[rigid-ion Morse (force field)] CaAl2Ge2O8 (space group P-3): cell volume V = 173.6 Å³, number of formula units Z = 1, volume per atom = 13.36 Å³
[r²SCAN] Ru₂LaP₂ (space group I4/mmm): conventional cell volume = 177.9 Å³, number of formula units Z = 2, volume per atom = 17.79 Å³
[LDA] Sn₃P₄ (space group P6₃/m): cell volume = 390.1 Å³, number of atoms in the cell = 14, volume per atom = 27.86 Å³
[HSE06] GaScO₃ (space group Pmn2₁): volume of the conventional unit cell = 230.9 Å³, number of atoms in the cell = 20
[r²SCAN] LiNaKAs (space group R3m): unit cell volume (hexagonal axes) = 337.2 Å³, number of atoms in the cell = 12, volume per atom = 28.10 Å³
[r²SCAN] WRuCoNi (space group Pmmm): conventional cell volume (4 atoms) = 49.96 Å³
[r²SCAN] Ir₄Ge₅ (space group P4̄c2): unit-cell volume = 585.0 Å³, number of atoms in the cell = 36
[PET-OMat-S (machine-learned potential)] WCo2Al (space group P4/mmm): conventional cell volume (4 atoms) = 50.97 Å³
[r²SCAN] NiMgO₃ (space group R3̄): unit cell volume (hexagonal axes, Z = 6) = 278.5 Å³
[r²SCAN] CaSr₂O₃ (space group P3̄m1): volume of the conventional unit cell = 96.06 Å³, number of atoms in the cell = 6
[LDA] NbTaC₂ (space group P6̄m2): conventional cell volume (4 atoms) = 42.99 Å³
[r²SCAN] Ga₂InY₂P₅ (space group I4mm): unit cell volume = 407.4 Å³, number of atoms in the cell = 20
[PET-OMat-S (machine-learned potential)] MoV₂HfO₆ (space group R3): unit cell volume (hexagonal axes) = 357.2 Å³, number of atoms in the cell = 30, volume per atom = 11.91 Å³
[r²SCAN] VDyB₄ (space group Pbam): conventional cell volume = 239.0 Å³, number of atoms in the cell = 24, volume per atom = 9.960 Å³
[r²SCAN] FeRaO₃ (space group P4/mbm): volume of the conventional unit cell (Z = 2) = 133.5 Å³
[PET-MAD-S 1.6 (machine-learned potential)] beta-quartz GeO2 (space group P6222): cell volume V (9 atoms) = 147.6 Å³
[PET-MAD-S 1.6 (machine-learned potential)] SnGe (space group P6₃mc): volume of the unit cell = 116.2 Å³, number of formula units Z = 2
[rVV10] ZnSnO₂ (space group P4mm): conventional cell volume (4 atoms) = 69.54 Å³, volume per atom = 17.39 Å³
[GGA-PBEsol] GaAg₂YSi (space group Cmcm): unit-cell volume = 367.7 Å³, number of atoms in the cell = 20
[GGA-PBEsol] Sn₂TaTi₃ (space group P3̄m1): unit-cell volume = 106.1 Å³, number of formula units Z = 1
[r²SCAN] BiPbNaTe₃ (space group Cm): unit cell volume = 406.2 Å³, number of atoms in the cell = 12, volume per atom = 33.85 Å³
[PBEsol+D3] SrGeH6 (space group R-3m): unit cell volume (hexagonal axes) = 235.1 Å³, number of formula units Z = 3, volume per atom = 9.797 Å³
[r²SCAN] MgBa₃O (space group Pm3̄m): unit-cell volume = 175.0 Å³, number of formula units Z = 1
[LDA] WHfSi₄ (space group C2/m): volume of the conventional unit cell (Z = 2) = 171.9 Å³